With HSE06+SOC, we obtain for Ba2BiInSe5 (Cmc21) an intrinsic thermopower at 900 K of -188 μV/K.

Calculations on BaAg2TiS4 (I222) with r²SCAN+SOC (remark: The undoped crystal's own electrons and holes change the coefficient by 10 μV/K or more up to 10¹⁸ per cm³ at 600 K and up to 10¹⁹ at 900 K, and the second set's often at heavier doping and lower temperature too. Those values hang on the gap, and on giving electrons and holes the same relaxation time. r2SCAN usually makes a gap too narrow. HSE06 gives these bands a gap of 1.25 eV) yield a Sa (undoped, 300 K) of 733 μV/K, a Sa (undoped, 600 K) of 386 μV/K, a Sa (undoped, 900 K) of 275 μV/K, a Seebeck coefficient along b at zero doping and T = 300 K of 730 μV/K, a Seebeck coefficient along b at zero doping and T = 600 K of 388 μV/K and a Seebeck coefficient along b at zero doping and T = 900 K of 283 μV/K.

Calculations on calcium tin selenide (CaSn2Se3) (Immm) with HSE06+SOC yield a Sa (undoped, 600 K) of 125 μV/K, a Sa (undoped, 900 K) of 42 μV/K, a Seebeck coefficient along b at zero doping and T = 600 K of 22 μV/K, a Seebeck coefficient along b at zero doping and T = 900 K of 19 μV/K, an intrinsic Seebeck coefficient along the c axis at 600 K of 102 μV/K and an intrinsic Seebeck coefficient along the c axis at 900 K of 72 μV/K.

Calculations on InMo3Se3 (P63/m) with r²SCAN+SOC (remark: The undoped crystal's own electrons and holes change the coefficient by 10 μV/K or more up to 10²⁰ per cm³ at 300 K, up to 10²⁰ at 600 K and up to 10²⁰ at 900 K, and the second set's often at heavier doping and lower temperature too. Those values, of which some even have their sign reversed, hang on the overlap, and on giving electrons and holes the same relaxation time. r2SCAN can close a real gap. HSE06 gives these bands no gap) yield a Sa (undoped, 300 K) of -3 μV/K, a Sa (undoped, 600 K) of -34 μV/K, a Sa (undoped, 900 K) of -103 μV/K and an intrinsic Seebeck coefficient along the c axis at 900 K of -2 μV/K.

With r²SCAN+SOC, we obtain for Ag2HgGeTe3Se (Cm) (remark: The undoped crystal's own electrons and holes change the coefficient by 10 μV/K or more up to 10¹⁸ per cm³ at 300 K, up to 10¹⁹ at 600 K and up to 10²⁰ at 900 K, and the second set's often at heavier doping and lower temperature too. Those values, of which some even have their sign reversed, hang on the gap, and on giving electrons and holes the same relaxation time. r2SCAN usually makes a gap too narrow. HSE06 gives these bands a gap of 0.38 eV) an intrinsic thermopower at 300 K of -72 μV/K, an intrinsic thermopower at 600 K of -93 μV/K and an intrinsic thermopower at 900 K of -94 μV/K.

Calculations on barium gallium tin phosphide (Ba2GaSnP) (P21/m) with HSE06+SOC yield an intrinsic thermopower at 300 K of 153 μV/K, an intrinsic thermopower at 600 K of 85 μV/K and an intrinsic thermopower at 900 K of 58 μV/K.

With r²SCAN+SOC, we obtain for the Tb-Au-Sn compound TbAuSn (P63mc) (remark: The undoped crystal's own electrons and holes change the coefficient by 10 μV/K or more up to 10²⁰ per cm³ at 300 K, up to 10²⁰ at 600 K and up to 10²⁰ at 900 K, and the second set's often at heavier doping and lower temperature too. Those values, of which some even have their sign reversed, hang on the overlap, and on giving electrons and holes the same relaxation time. r2SCAN can close a real gap. In the DFT code and without spin-orbit coupling, HSE06 gives these bands no gap) a Sa (undoped, 300 K) of -13 μV/K, a Sa (undoped, 600 K) of -14 μV/K, a Sa (undoped, 900 K) of -11 μV/K, an intrinsic Seebeck coefficient along the c axis at 300 K of -39 μV/K, an intrinsic Seebeck coefficient along the c axis at 600 K of -61 μV/K and an intrinsic Seebeck coefficient along the c axis at 900 K of -68 μV/K.

Calculations on CdZnTe2 (P-4m2) with r²SCAN+SOC yield an intrinsic thermopower at 600 K of -664 μV/K and an intrinsic thermopower at 900 K of -430 μV/K.

With HSE06+SOC, we obtain for Sn3As2S6 (P-3) a Sa (undoped, 600 K) of 240 μV/K, a Sa (undoped, 900 K) of 156 μV/K, an intrinsic Seebeck coefficient along the c axis at 600 K of 157 μV/K and an intrinsic Seebeck coefficient along the c axis at 900 K of 110 μV/K.

Calculations on K2SnAs2S6 (P-3) with r²SCAN+SOC yield a Sa (undoped, 900 K) of -476 μV/K and an intrinsic Seebeck coefficient along the c axis at 900 K of -647 μV/K.

With HSE06+SOC, we obtain for strontium tin selenide (Sr2SnSe3) (Immm) an intrinsic thermopower at 900 K of -339 μV/K.

With HSE06+SOC, we obtain for chalcopyrite Ga2SbAs an intrinsic thermopower at 600 K of -579 μV/K and an intrinsic thermopower at 900 K of -396 μV/K.

Calculations on Ag2SiP2 (I-42d) with HSE06+SOC yield a Sa (undoped, 300 K) of -573 μV/K, a Sa (undoped, 600 K) of -335 μV/K, a Sa (undoped, 900 K) of -255 μV/K, an intrinsic Seebeck coefficient along the c axis at 300 K of 816 μV/K, an intrinsic Seebeck coefficient along the c axis at 600 K of 417 μV/K and an intrinsic Seebeck coefficient along the c axis at 900 K of 281 μV/K.

Calculations on rubidium platinum selenide (RbPt2Se3) (R-3m) with r²SCAN+SOC (remark: The undoped crystal's own electrons and holes change the coefficient by 10 μV/K or more up to 10¹⁹ per cm³ at 900 K, and the second set's often at heavier doping and lower temperature too. Those values, of which some even have their sign reversed, hang on the gap, and on giving electrons and holes the same relaxation time. r2SCAN usually makes a gap too narrow. HSE06 gives these bands a gap of 1.53 eV) yield a Sa (undoped, 600 K) of -616 μV/K, a Sa (undoped, 900 K) of -452 μV/K, an intrinsic Seebeck coefficient along the c axis at 600 K of -501 μV/K and an intrinsic Seebeck coefficient along the c axis at 900 K of -421 μV/K.

With r²SCAN+SOC, we obtain for rubidium platinum arsenide (Rb2PtAs2) (Cmcm) (remark: The undoped crystal's own electrons and holes change the coefficient by 10 μV/K or more up to 10¹⁹ per cm³ at 600 K and up to 10²⁰ at 900 K, and the second set's often at heavier doping and lower temperature too. Those values, of which some even have their sign reversed, hang on the gap, and on giving electrons and holes the same relaxation time. r2SCAN usually makes a gap too narrow) an intrinsic Seebeck coefficient along the c axis at 300 K of 844 μV/K, an intrinsic Seebeck coefficient along the c axis at 600 K of 486 μV/K and an intrinsic Seebeck coefficient along the c axis at 900 K of 351 μV/K.

Calculations on monoclinic diarsenic triselenide with r²SCAN+SOC yield a Seebeck coefficient along the most conductive principal axis at 900 K without doping of 438 μV/K, a thermoelectric power of the undoped crystal along its second-best conducting axis at 900 K of -383 μV/K and an undoped Seebeck coefficient along the third-best conducting direction at 900 K of -470 μV/K.

Calculations on barium iridium sulfide (BaIr4S8) (C2/m) with HSE06+SOC yield a Seebeck coefficient along the most conductive principal axis at 900 K without doping of 46 μV/K, a thermoelectric power of the undoped crystal along its second-best conducting axis at 900 K of 155 μV/K and an undoped Seebeck coefficient along the third-best conducting direction at 900 K of -490 μV/K.

Calculations on BaSr3Sb2O (I4mm) with HSE06+SOC yield a Sa (undoped, 600 K) of -120 μV/K, a Sa (undoped, 900 K) of -127 μV/K, an intrinsic Seebeck coefficient along the c axis at 600 K of -936 μV/K and an intrinsic Seebeck coefficient along the c axis at 900 K of -600 μV/K.

Calculations on lutetium aluminum carbide (LuAl3C3) (P63/mmc) with HSE06+SOC yield an intrinsic thermopower at 600 K of -96 μV/K and an intrinsic thermopower at 900 K of -107 μV/K.

With r²SCAN+SOC, we obtain for Zn5Te4Se (P3m1) (remark: The undoped crystal's own electrons and holes change the coefficient by 10 μV/K or more up to 10¹⁸ per cm³ at 900 K, and the second set's often at heavier doping and lower temperature too. Those values hang on the gap, and on giving electrons and holes the same relaxation time. r2SCAN usually makes a gap too narrow. HSE06 gives these bands a gap of 1.22 eV) an intrinsic thermopower at 600 K of -247 μV/K and an intrinsic thermopower at 900 K of -195 μV/K.

With HSE06+SOC, we obtain for InP (indium monophosphide) an intrinsic thermopower at 900 K of -478 μV/K.

With HSE06+SOC, we obtain for BaCaZnSb2 (Cmc21) an intrinsic thermopower at 300 K of -46 μV/K, an intrinsic thermopower at 600 K of -51 μV/K and an intrinsic thermopower at 900 K of -49 μV/K.

Calculations on the Ba-Sn compound Ba5Sn3 (I4/mcm) with HSE06+SOC yield an intrinsic thermopower at 300 K of 47 μV/K, an intrinsic thermopower at 600 K of 41 μV/K and an intrinsic thermopower at 900 K of 28 μV/K.

With r²SCAN+SOC, we obtain for BiAsSe3 (P21/m) (remark: The undoped crystal's own electrons and holes change the coefficient by 10 μV/K or more up to 10¹⁹ per cm³ at 600 K and up to 10²⁰ at 900 K, and the second set's often at heavier doping and lower temperature too. Those values hang on the gap, and on giving electrons and holes the same relaxation time. r2SCAN usually makes a gap too narrow. HSE06 gives these bands a gap of 0.67 eV) an intrinsic thermopower at 300 K of -234 μV/K and an intrinsic thermopower at 600 K of -37 μV/K.

With r²SCAN+SOC, we obtain for InSbSe (Pm) (remark: The undoped crystal's own electrons and holes change the coefficient by 10 μV/K or more up to 10¹⁸ per cm³ at 900 K, and the second set's often at heavier doping and lower temperature too. Those values hang on the gap, and on giving electrons and holes the same relaxation time. r2SCAN usually makes a gap too narrow. HSE06 gives these bands a gap of 1.30 eV) a Seebeck coefficient along the most conductive principal axis at 600 K without doping of -37 μV/K, a Seebeck coefficient along the most conductive principal axis at 900 K without doping of -11 μV/K, a thermoelectric power of the undoped crystal along its second-best conducting axis at 600 K of -360 μV/K, a thermoelectric power of the undoped crystal along its second-best conducting axis at 900 K of -278 μV/K, an undoped Seebeck coefficient along the third-best conducting direction at 600 K of -510 μV/K and an undoped Seebeck coefficient along the third-best conducting direction at 900 K of -366 μV/K.

Calculations on Ga4SnSb2Te (I-42m) with r²SCAN+SOC (remark: The undoped crystal's own electrons and holes change the coefficient by 10 μV/K or more up to 10¹⁸ per cm³ at 600 K and up to 10¹⁹ at 900 K, and the second set's often at heavier doping and lower temperature too. Those values, of which some even have their sign reversed, hang on the gap, and on giving electrons and holes the same relaxation time. r2SCAN usually makes a gap too narrow. HSE06 gives these bands a gap of 0.63 eV) yield a Sa (undoped, 300 K) of -354 μV/K, a Sa (undoped, 600 K) of -217 μV/K, a Sa (undoped, 900 K) of -190 μV/K, an intrinsic Seebeck coefficient along the c axis at 300 K of -353 μV/K, an intrinsic Seebeck coefficient along the c axis at 600 K of -206 μV/K and an intrinsic Seebeck coefficient along the c axis at 900 K of -176 μV/K.

With HSE06+SOC, we obtain for Y2Ag2Te3Se (Cm) a Seebeck coefficient along the most conductive principal axis at 900 K without doping of -173 μV/K, a thermoelectric power of the undoped crystal along its second-best conducting axis at 600 K of 276 μV/K, a thermoelectric power of the undoped crystal along its second-best conducting axis at 900 K of 174 μV/K, an undoped Seebeck coefficient along the third-best conducting direction at 600 K of 836 μV/K and an undoped Seebeck coefficient along the third-best conducting direction at 900 K of 556 μV/K.

With r²SCAN+SOC, we obtain for cobalt gold sulfide (CoAuS2) (P63/mmc) (remark: The undoped crystal's own electrons and holes change the coefficient by 10 μV/K or more up to 10¹⁹ per cm³ at 600 K and up to 10²⁰ at 900 K, and the second set's often at heavier doping and lower temperature too. Those values, of which some even have their sign reversed, hang on the gap, and on giving electrons and holes the same relaxation time. r2SCAN usually makes a gap too narrow. HSE06 gives these bands a gap of 1.17 eV) a Sa (undoped, 300 K) of -485 μV/K, a Sa (undoped, 600 K) of -329 μV/K and a Sa (undoped, 900 K) of -245 μV/K.

Calculations on Cu2MgSnSe4 (copper magnesium tin selenide) (I-4) with HSE06+SOC yield a Sa (undoped, 600 K) of -548 μV/K, a Sa (undoped, 900 K) of -355 μV/K, an intrinsic Seebeck coefficient along the c axis at 600 K of -503 μV/K and an intrinsic Seebeck coefficient along the c axis at 900 K of -291 μV/K.

With r²SCAN+SOC, we obtain for strontium magnesium phosphide (SrMg2P2) (P-3m1) an intrinsic thermopower at 900 K of -378 μV/K.

With r²SCAN+SOC, we obtain for InS (indium(II) sulfide) (I4/mmm) (remark: The undoped crystal's own electrons and holes change the coefficient by 10 μV/K or more up to 10¹⁹ per cm³ at 600 K and up to 10²⁰ at 900 K, and the second set's often at heavier doping and lower temperature too. Those values, of which some even have their sign reversed, hang on the gap, and on giving electrons and holes the same relaxation time. r2SCAN usually makes a gap too narrow. HSE06 gives these bands a gap of 0.63 eV) an intrinsic thermopower at 300 K of 50 μV/K, an intrinsic thermopower at 600 K of 8 μV/K and an intrinsic thermopower at 900 K of -12 μV/K.

Calculations on Sr2AlSiP (P21/m) with r²SCAN+SOC (remark: The undoped crystal's own electrons and holes change the coefficient by 10 μV/K or more up to 10¹⁸ per cm³ at 600 K and up to 10¹⁹ at 900 K, and the second set's often at heavier doping and lower temperature too. Those values hang on the gap, and on giving electrons and holes the same relaxation time. r2SCAN usually makes a gap too narrow. HSE06 gives these bands a gap of 0.73 eV) yield an undoped Seebeck coefficient along the third-best conducting direction at 600 K of -45 μV/K and an undoped Seebeck coefficient along the third-best conducting direction at 900 K of -53 μV/K.